Calculated properties

lithium gallium nitride (Ia-3) was studied in r²SCAN, where its electron Frohlich coupling equals 0.902, its electron polaron binding equals 76 meV, its electron polaron mass equals 0.42 m_e, its hole Frohlich coupling equals 1.74, its hole polaron binding equals 148 meV and its hole polaron mass equals 1.9 m_e. Within r2SCAN with spin–orbit coupling, Ag2HgSe3SnTe (Cm) (remark: The undoped crystal's own electrons and holes change the coefficient by 10 μV/K or more up to 10¹⁹ per cm³ at 300 K, up to 10²⁰ at 600 K and up to 10²⁰ at 900 K, and the second set's often at heavier doping and lower temperature too. Those values, of which some even have their sign reversed, hang on the gap, and on giving electrons and holes the same relaxation time. r2SCAN can close a real gap. HSE06 gives these bands a gap of 0.23 eV) is found to have a undoped conductivity over relaxation time (300 K) of 0.68 ×10¹⁸ per Ω m s, a undoped conductivity over relaxation time (600 K) of 2.0 ×10¹⁸ per Ω m s and a undoped conductivity over relaxation time (900 K) of 3.8 ×10¹⁸ per Ω m s. Li on Mg's site in antifluorite Mg2Sn (Fm-3m) was studied in r2SCAN with HSE06 band edges, where its transition level above valence band (0/-1) equals 0.01 eV and its transition level below conduction band (0/-1) equals 0.18 eV. Within r2SCAN+rVV10, V5Si3(110) [I4/mcm] on Ag2BaSnS4(001) [I222] (remark: this method failed a lab check: work of separation) is found to have a work of separation of 2.47 J/m². Within GGA-PBEsol, a S substitutional on Te in IPdTe (P4_2/mmc) (substituted fraction x = 1/8) is found to have a substitution energy of 0.28 eV. Within r2SCAN+D3(BJ), AsMg2PSe6 (R3) is found to have a formation energy of -0.67 eV per atom. the ordered AgAlTe0.5S1.5 (110) surface (C2) (S-terminated, with Al beneath, from the bulk band edges) was studied in HSE, where its surface ionization energy equals 6.56 eV. Within PBEsol0, Ba4BrFN2 (R-3m) is found to have a computed smallest direct gap of 2.506 eV, a shear modulus (Hill average) of 23.03 GPa, a Young's modulus (Hill average) of 59.87 GPa, an elastic constant C11 of 82.29 GPa, an elastic constant C12 of 34.86 GPa and an elastic constant C13 of 33.64 GPa. I2N2Sr (C2/m) was studied in HSE, where its computed band gap equals 5.18 eV. Within r2SCAN+rVV10, glassy AlZrOx (Al:Zr = 53:47) (remark: a learned potential made the glass) is found to have a harmonic heat capacity (100 K) of 0.183 J/(g K), a harmonic heat capacity (150 K) of 0.310 J/(g K), a harmonic heat capacity (200 K) of 0.417 J/(g K), a harmonic heat capacity (250 K) of 0.500 J/(g K), a harmonic heat capacity (300 K) of 0.564 J/(g K) and a harmonic heat capacity (400 K) of 0.647 J/(g K). Within r2SCAN+rVV10, the 189Os Mössbauer spectrum of orthorhombic osmium(VI) fluoride is found to have an isomer shift against a source of ¹⁸⁹Ir (Os) of -0.86 mm/s. Within r2SCAN+rVV10, P-6m2 MoP(10-10) on I-43d Bi4Si3O12(100) is found to have a shortest distance across of 1.62 Å and an interface dipole of 0.86 eV.